DFT results

Calculations on Mg5WIr6 in Immm with r²SCAN yield an absorption cross section per particle volume (C_abs/V) for a small sphere immersed in water, 400 to 700 nm of 12 μm²/μm³ and an absorption cross section per particle volume (C_abs/V) for a small sphere immersed in water, 700 to 1350 nm of 5.3 μm²/μm³.
Calculations on LaYMg2 in P4/mmm with r²SCAN yield a L* of 81, a CIELAB a* (+ red, − green) of 3, a CIELAB b* of 3 and a CIE 1976 a,b chroma of 4.
With r²SCAN, we obtain for monoclinic AgInGa₂ in P2₁/m, monoclinic a N_4d(EF) of Ag in states/(eV·Ag atom) of 0.067, a N_5s(EF) of In in states/(eV·In atom) of 0.13, a N_5p(EF) of In in states/(eV·In atom) of 0.28, a N_4s(EF) of Ga in states/(eV·Ga atom) of 0.11 and a N_4p(EF) of Ga in states/(eV·Ga atom) of 0.31.
With r²SCAN, we obtain for rhombohedral InAl(BO₃)₂ in R3̄, rhombohedral an energy above hull (E_hull) of 0.0 meV per atom, an E_coh of 6.17 eV per atom and a ρ of 4.72 g/cc.
With r2SCAN with HSE06 band edges, we obtain for Sb deposited on InAlP₂ (001) (remark: this method failed a lab check: a barrier's change between two contacts on one III–V crystal; this method failed a lab check: a barrier's change between two nitrides or other such compounds on Si or Ge) a barrier height ΦBn of 1.13 eV and a barrier height ΦBp of 1.10 eV.
Calculations on orthorhombic MgB₇ (010) contacted by P-Ti₃AlC (110) with r2SCAN+rVV10 with HSE06 band edges (remark: this method failed a lab check: a barrier's change between two metals on one substrate) yield a barrier height ΦBn of 0.78 eV and a barrier height ΦBp of 1.37 eV.
With r2SCAN+rVV10, we obtain for monoclinic C₁₁H₁₆ClN₅O₂ in Cc, monoclinic a C11 of 37.9 GPa, a C12 of 7.2 GPa, a C13 of 9.0 GPa, a C22 of 17.9 GPa, a C23 of 10.5 GPa and a C33 of 19.8 GPa.
Calculations on a (110)-oriented surface of monoclinic Ag₂Zn₂ThSiO₄(AsO₄)₂ in C2/c, monoclinic with r²SCAN yield a surface formation energy of 0.60 J m⁻².
Calculations on the V(Cu)× defect (site 6 of 6) in monoclinic Mg₃Cu₈In in Cm, monoclinic (36-atom cell, from the pure elements) with r²SCAN (remark: doubtful: it includes the strain energy of another functional's geometry) yield an E_form of 1.05 eV.
With r2SCAN+rVV10, we obtain for tetragonal Cu₃ZnTe₄ in I4̄2m, tetragonal a ρ of 6.28 g/cc, a formation energy with respect to competing phases of 49 meV per atom, an E_coh of 3.15 eV per atom and a DOS at the Fermi level of 0.62 per eV per atom.
Calculations on monoclinic BiS₂ in P2₁, monoclinic with r2SCAN + SOC (remark: The undoped crystal's own electrons and holes change the coefficient by 10 μV/K or more up to 10¹⁸ per cm³ at 600 K and up to 10¹⁹ at 900 K, and the second set's often at heavier doping and lower temperature too. Those values, of which some even have their sign reversed, hang on the gap, and on giving electrons and holes the same relaxation time. r2SCAN usually makes a gap too narrow. HSE06 gives these bands a gap of 0.96 eV) yield an intrinsic electrical conductivity in the most conductive direction divided by the relaxation time at 600 K of 0.010 ×10¹⁸ per Ω m s, an intrinsic electrical conductivity in the most conductive direction divided by the relaxation time at 900 K of 0.19 ×10¹⁸ per Ω m s, an intrinsic conductivity per relaxation time σ/τ at 600 K along the second most conductive axis of 0.0096 ×10¹⁸ per Ω m s, an intrinsic conductivity per relaxation time σ/τ at 900 K along the second most conductive axis of 0.17 ×10¹⁸ per Ω m s, an intrinsic conductivity per relaxation time σ/τ at 600 K along the least conductive axis of 0.0049 ×10¹⁸ per Ω m s and an intrinsic conductivity per relaxation time σ/τ at 900 K along the least conductive axis of 0.079 ×10¹⁸ per Ω m s.
Calculations on monoclinic C₁₆H₁₃BN₂ in P2₁, monoclinic with r2SCAN+rVV10 yield an EFG tensor eigenvalue Vzz for B of 2.84 ×10²¹ V/m², a ηQ(B) of 0.34, an abs(CQ) for B of 2.78 MHz and a highest nuclear quadrupole resonance frequency of boron of 1.42 MHz.